Simulation summary

r²SCAN+rVV10 gives LaHfIr2 (Cmcm) a volume of the conventional unit cell (16 atoms) of 327.4 Å³.